First-principles data

r²SCAN run on Ac2MnPuS6 (space group R-3) finished: cell volume V (hexagonal axes, Z = 3) = 753.9 Å³
GGA-PBEsol run on orthorhombic GaAlB2N4 (space group Amm2) finished: cell volume V = 131.4 Å³, number of atoms in the cell = 16
HSEsol run on rhombohedral Mg4Cd12Te15Se (space group R3m) finished: cell volume V (hexagonal axes, 96 atoms) = 3209 Å³, volume per atom = 33.43 Å³
r²SCAN run on monoclinic Cr2Sb3 (space group C2/m) finished: cell volume V (Z = 4) = 463.8 Å³
r²SCAN run on orthorhombic Mg3Hf2TiZr3Pd3 (space group Cmm2) finished: cell volume V (Z = 2) = 467.7 Å³
rev-vdW-DF2 run on tetragonal TiWZn4 (space group P4/mmm) finished: cell volume V (Z = 1) = 87.88 Å³, volume per atom = 14.65 Å³
r²SCAN run on tetragonal Ti6MoFe (space group I4/mmm) finished: cell volume V = 253.0 Å³, number of atoms in the cell = 16
rev-vdW-DF2 run on GaSCl (space group Amm2) finished: cell volume V = 156.0 Å³, number of formula units Z = 2
r2SCAN+rVV10 run on 1T-RhTe2 (space group P-3m1) finished: cell volume V = 72.18 Å³, number of formula units Z = 1
PET-MAD-S 1.6 (machine-learned potential) run on trigonal KRhTe2 (space group P-3m1) finished: cell volume V (4 atoms) = 112.1 Å³
EAM (force field) run on cubic Ta (space group Fm-3m) finished: cell volume V = 70.97 Å³, number of atoms in the cell = 4
r²SCAN run on Zn3Ga5 (space group R-3m) finished: cell volume V (hexagonal axes) = 400.1 Å³, number of atoms in the cell = 24, volume per atom = 16.67 Å³
HSE run on TiSiGe (space group Amm2) finished: cell volume V (Z = 4) = 179.2 Å³
HSE run on orthorhombic Ag2SiTe3 (space group Cmc2_1) finished: cell volume V = 734.2 Å³, number of atoms in the cell = 24
PET-OMat-S+D3(BJ) (machine-learned potential) run on InGaSe2Te (space group Cm) finished: cell volume V (20 atoms) = 545.8 Å³, volume per atom = 27.29 Å³
SCAN+rVV10 run on cubic Ti6AuPd (space group Pm-3) finished: cell volume V (Z = 1) = 127.7 Å³